Formula; Symmetry; Functional; Result
orthorhombic AuSc5Sb2; Pbam, #55; r2SCAN; Sb magnetic moment -0.03 Bohr magnetons
Hg2V3Cl8; C2/m; r2SCAN+U+rVV10; Hg magnetic moment -0.06 Bohr magnetons
Cu2MnAsO6; P1; r2SCAN+U; Mn magnetic moment 3.96 Bohr magnetons
triclinic C10H12CuN4O6S2; P-1, #2; r2SCAN+rVV10; Cu magnetic moment 0.66 Bohr magnetons
monoclinic RhCd2F8; C2/m, #12; r2SCAN; Rh magnetic moment 0.56 Bohr magnetons
cubic ScPtRa2O6; Fm-3m, #225; r2SCAN; "Pt magnetic moment 0.30 Bohr magnetons; O magnetic moment 0.10 Bohr magnetons"
rhombohedral Ni15Mg2Y2; R-3m, #166; r2SCAN; Y magnetic moment -0.08 Bohr magnetons
rhombohedral PaHSI; R3m, #160; r2SCAN+rVV10; Pa magnetic moment 0.74 Bohr magnetons
rhombohedral RuAg6Cl12; R-3, #148; r2SCAN+rVV10; Ru magnetic moment 1.23 Bohr magnetons
monoclinic Ba2MnH6P4O16; P21/c, #14; r2SCAN+U; Mn magnetic moment 4.29 Bohr magnetons
Na3Cr2USe6; C2/m; r2SCAN; "Cr magnetic moment 3.23 Bohr magnetons; U magnetic moment 2.30 Bohr magnetons"
Rb2KHgF6; P-1; r2SCAN; Hg magnetic moment 0.35 Bohr magnetons